{"formula": "LuNi2Al5", "sg": "Immm", "xc": "GGA-PBEsol", "cell volume V (16 atoms) [Å³]": 251.5}
{"formula": "MgZnSiO4", "sg": "#74", "xc": "SevenNet-0 (machine-learned potential)", "unit cell volume (Z = 4) [Å³]": 276.5}
{"formula": "CsAuTe", "sg": "#51", "xc": "PET-OMat-S (machine-learned potential)", "cell volume [Å³]": 260.6, "number of formula units Z": 2, "volume per atom [Å³]": 43.44}
{"formula": "WMo2Ru5", "sg": "#42", "xc": "GGA-PBEsol", "unit cell volume (Z = 4) [Å³]": 451.6}
{"formula": "Ti5S2Se6Te2", "sg": "#156", "xc": "rVV10", "unit-cell volume [Å³]": 346.3, "number of formula units Z": 1, "volume per atom [Å³]": 23.09}
{"formula": "LaSeCl", "sg": "#62", "xc": "HSE", "unit cell volume (Z = 4) [Å³]": 302.7}
{"formula": "Ga3AlBAs5", "sg": "R3m", "xc": "GFN1-xTB (tight binding)", "unit cell volume (hexagonal axes, 30 atoms) [Å³]": 639.2}
{"formula": "CsCl-type NdZn", "xc": "r²SCAN", "volume of the unit cell (Z = 1) [Å³]": 49.40}
{"formula": "Na4Ag3Cl7", "sg": "#166", "xc": "r2SCAN+rVV10", "cell volume (hexagonal axes) [Å³]": 891.7, "number of atoms in the cell": 42}
{"formula": "Ni3Sn-type Ti3In", "xc": "GGA-PBEsol", "conventional cell volume [Å³]": 139.1, "number of formula units Z": 2, "volume per atom [Å³]": 17.39}
{"formula": "Ta3W2Ru", "sg": "#35", "xc": "HSE", "unit cell volume (12 atoms) [Å³]": 197.0, "volume per atom [Å³]": 16.42}
{"formula": "CsBi4Te6 (cesium bismuth telluride)", "sg": "#12", "xc": "BEEF-vdW", "volume of the unit cell (Z = 8) [Å³]": 3522}
{"formula": "Cs12SrHg11Sb12Se36", "sg": "#8", "xc": "HSEsol", "unit cell volume (144 atoms) [Å³]": 4689}
{"formula": "NaGdSe2", "sg": "R-3m", "xc": "HSEsol", "volume of the conventional unit cell (hexagonal axes, 12 atoms) [Å³]": 305.4}
{"formula": "Ca6Ti6GeF40", "sg": "#12", "xc": "HSE", "unit-cell volume (Z = 2) [Å³]": 1950, "volume per atom [Å³]": 18.40}
{"formula": "MgAg4", "sg": "#11", "xc": "r2SCAN+rVV10", "volume of the conventional unit cell [Å³]": 171.2, "number of atoms in the cell": 10}
{"formula": "Ba9Mn2O9", "sg": "#139", "xc": "r²SCAN", "cell volume (40 atoms) [Å³]": 842.8}
{"formula": "Pb3Se4", "sg": "C2", "xc": "r2SCAN+rVV10", "volume of the conventional unit cell [Å³]": 4426, "number of atoms in the cell": 154}
{"formula": "GaSb (gallium antimonide)", "xc": "MS-PBEl", "unit-cell volume (Z = 4) [Å³]": 235.0}
{"formula": "HgSnGaF6", "sg": "#143", "xc": "rVV10", "unit cell volume [Å³]": 132.9, "number of atoms in the cell": 9}
{"formula": "CoNi2Cu2Al5", "sg": "P4mm", "xc": "r²SCAN", "unit-cell volume [Å³]": 121.4, "number of atoms in the cell": 10}
{"formula": "C5H10F6N2O4Se2", "sg": "#14", "xc": "SevenNet-0+D3(BJ) (machine-learned potential)", "unit cell volume (Z = 4) [Å³]": 1267}
{"formula": "rock-salt indium arsenide", "xc": "GFN1-xTB (tight binding)", "unit-cell volume [Å³]": 156.1, "number of formula units Z": 4}
{"formula": "LaYAl2O6", "sg": "R32", "xc": "GGA-PBE", "volume of the unit cell (hexagonal axes, Z = 3) [Å³]": 325.2}